Formula & Symmetry & Theory & Remark & Result \\
\hline
MgZnSnO4 & Imma & HSE06 & - & volume of the unit cell 321.4 Å³; number of formula units Z 4; volume per atom 11.48 Å³ \\
CaCoSi & P4/nmm & r2SCAN & - & unit cell volume (6 atoms) 109.3 Å³ \\
Y2Ag2In & P4/mbm, No. 127 & r2SCAN & - & volume of the conventional unit cell (Z = 2) 238.3 Å³ \\
NbW2TaSi5 & Cm, No. 8 & PET-OMat-S (machine-learned potential) & - & cell volume 270.7 Å³; number of formula units Z 2; volume per atom 15.04 Å³ \\
SrCaP & P2/m & vdW-DF2 & - & unit cell volume (6 atoms) 236.4 Å³; volume per atom 39.40 Å³ \\
HfTaCN & P3m1, No. 156 & r2SCAN+D3(BJ) & - & unit cell volume 45.10 Å³; number of atoms in the cell 4 \\
MgNiO2 & P4/mmm, No. 123 & r2SCAN+U & - & unit cell volume (4 atoms) 36.72 Å³ \\
NaZrRhSn & F-43m, No. 216 & SG4 & - & unit-cell volume 283.9 Å³; number of atoms in the cell 16; volume per atom 17.75 Å³ \\
Ti4AgC3 & P63/mmc, No. 194 & r2SCAN & - & unit cell volume (16 atoms) 195.2 Å³ \\
WMo3S2Se6 & Cm, No. 8 & GFN1-xTB (tight binding) & doubtful: it relaxed to a cell whose proportions differ from the given one's by over 8% & unit cell volume (24 atoms) 460.0 Å³ \\
Ga4SnAs2Se & I-42m, No. 121 & SevenNet-l3i5+D3(BJ) (machine-learned potential) & - & unit cell volume (16 atoms) 399.0 Å³ \\
CsKAuAs & Ama2, No. 40 & r2SCAN & - & unit cell volume 540.9 Å³; number of formula units Z 4 \\